DFT results

According to r2SCAN+rVV10, a self-localized electron in AgP15 (silver phosphide) [P-1] (remark: no self-trapped carrier was found) has a self-trapping energy of 0.00 eV.

At the r²SCAN level, a self-trapped hole in CdGaPS [R3m] (remark: no self-trapped carrier was found) shows a self-trapping energy of 0.00 eV.

According to r²SCAN, a self-localized electron in BaTiO3 (barium metatitanate) [C222_1] has a self-trapping energy of 0.15 eV, a trap level below the conduction band edge of 0.74 eV and a strain energy of the distorted lattice of 0.59 eV.

At the r²SCAN level, a self-trapped electron in ZnSeO3 [Pnma] shows a self-trapping energy of 1.12 eV, a trap level below the conduction band edge of 3.33 eV, a strain energy of the distorted lattice of 2.21 eV and an activation energy for hopping of 1.01 eV.

According to r2SCAN+rVV10, a self-localized electron in Ge2SiAs3 [C2/m] (remark: no self-trapped carrier was found) has a self-trapping energy of 0.00 eV.

At the r²SCAN level, a self-localized hole in ZnGaAlO4 (zinc gallium aluminum oxide) [Imma] shows a self-trapping energy of 0.31 eV, an Et − Ev of 1.28 eV, a strain energy of the distorted lattice of 0.97 eV and an activation energy for hopping of 0.08 eV.

At the r2SCAN+rVV10 level, a self-localized hole in BaSr2As2 (barium strontium arsenide) [P-3m1] shows a self-trapping energy of 0.03 eV, an Et − Ev of 0.48 eV and a strain energy of the distorted lattice of 0.45 eV.

At the r²SCAN level, a self-localized electron in La3BO3N2 [Pnma] (remark: no self-trapped carrier was found) shows a self-trapping energy of 0.00 eV.

According to r²SCAN, a self-localized hole in ordered Ge0.5Si0.5S2 [I-4] has a self-trapping energy of 0.08 eV, an Et − Ev of 0.69 eV and a strain energy of the distorted lattice of 0.61 eV.

According to r2SCAN+rVV10, a self-localized electron in C2H6O2 [P2_12_12_1] (remark: no self-trapped carrier was found) has a self-trapping energy of 0.00 eV.

At the r²SCAN level, a self-localized hole in Na2PdP2O7 [C2/c] shows a self-trapping energy of 0.60 eV, an Et − Ev of 1.44 eV, a strain energy of the distorted lattice of 0.84 eV and an activation energy for hopping of 0.18 eV.

At the r2SCAN+rVV10 level, a self-localized electron in BaAgTeF [P4/nmm] (remark: no self-trapped carrier was found) shows a self-trapping energy of 0.00 eV.

According to r²SCAN, a self-localized hole in SmBO3 (samarium orthoborate) [P-1] has a self-trapping energy of 1.06 eV, an Et − Ev of 2.78 eV and a strain energy of the distorted lattice of 1.72 eV.

According to r²SCAN, a self-localized hole in Pr4Ga2O9 (praseodymium gallium oxide) [P2_1/c] has a self-trapping energy of 0.74 eV, an Et − Ev of 2.00 eV and a strain energy of the distorted lattice of 1.26 eV.

According to r2SCAN+rVV10, a self-trapped electron in Te3SeO8 [P-1] has a self-trapping energy of 0.54 eV, a trap level below the conduction band edge of 2.34 eV, a strain energy of the distorted lattice of 1.80 eV and an activation energy for hopping of 0.45 eV.

According to r²SCAN, a self-localized hole in Bi2MgO4 (bismuth magnesium oxide) [C2/m] has a self-trapping energy of 0.36 eV, an Et − Ev of 1.22 eV and a strain energy of the distorted lattice of 0.86 eV.

According to r²SCAN, a self-trapped electron in Cu2MgSiSe3S [Cm] (remark: no self-trapped carrier was found) has a self-trapping energy of 0.00 eV.

At the r2SCAN+rVV10 level, a self-localized hole in GeSiSe3 [C2/m] (remark: no self-trapped carrier was found) shows a self-trapping energy of 0.00 eV.

According to r²SCAN, a self-trapped hole in AcSF [P4/nmm] has a self-trapping energy of 0.34 eV, an Et − Ev of 1.22 eV, a strain energy of the distorted lattice of 0.88 eV and an activation energy for hopping of 0.10 eV.

According to r2SCAN+rVV10, a self-localized hole in Sb2AsS2 [C2/m] (remark: no self-trapped carrier was found) has a self-trapping energy of 0.00 eV.

According to r2SCAN+rVV10, a self-localized hole in Hg2PBrCl [C2/m] has a self-trapping energy of 0.10 eV, an Et − Ev of 1.08 eV and a strain energy of the distorted lattice of 0.98 eV.

At the r²SCAN level, a self-localized hole in SiP2O7 (silicon diphosphate) [P6_3/m] shows a self-trapping energy of 0.84 eV, an Et − Ev of 2.49 eV, a strain energy of the distorted lattice of 1.65 eV and an activation energy for hopping of 0.13 eV.

According to r2SCAN+rVV10, a self-localized hole in beta-stannous selenide (remark: By its imaginary polar vibration the perfect crystal would distort at 0 K, and these numbers are for the undistorted form; no self-trapped carrier was found) has a self-trapping energy of 0.00 eV.

According to r2SCAN+rVV10, a self-localized electron in Al2SiTe [I-42d] (remark: no self-trapped carrier was found) has a self-trapping energy of 0.00 eV.

According to r²SCAN, a self-localized electron in Ba3HfF10 (barium hafnium fluoride) [Cmcm] has a self-trapping energy of 1.39 eV, a trap level below the conduction band edge of 3.00 eV and a strain energy of the distorted lattice of 1.61 eV.

According to r²SCAN, a self-localized electron in BaGa2Si2O8 [C2/c] has a self-trapping energy of 0.42 eV, a trap level below the conduction band edge of 2.68 eV and a strain energy of the distorted lattice of 2.26 eV.

At the r2SCAN+rVV10 level, a self-localized electron in C15H13F [Cc] shows a self-trapping energy of 0.06 eV, a trap level below the conduction band edge of 0.35 eV and a strain energy of the distorted lattice of 0.29 eV.

At the r²SCAN level, a self-localized electron in KZr(HPO4)(PO4) [P2/c] shows a self-trapping energy of 0.86 eV, a trap level below the conduction band edge of 2.12 eV, a strain energy of the distorted lattice of 1.26 eV and an activation energy for hopping of 0.22 eV.

According to r²SCAN, a self-localized hole in BaTi5O11 (barium pentatitanate) [P2_1/c] has a self-trapping energy of 0.63 eV, an Et − Ev of 1.73 eV, a strain energy of the distorted lattice of 1.10 eV and an activation energy for hopping of 0.35 eV.

According to r²SCAN, a self-localized hole in ordered Hg0.5Cd0.25Zn0.25S [I-42m] (remark: no self-trapped carrier was found) has a self-trapping energy of 0.00 eV.

At the r²SCAN level, a self-localized hole in ordered In0.5Ga0.5N [Pmc2_1] (remark: no self-trapped carrier was found) shows a self-trapping energy of 0.00 eV.

At the r²SCAN level, a self-trapped hole in MgCdSi2P4 [I-4] (remark: no self-trapped carrier was found) shows a self-trapping energy of 0.00 eV.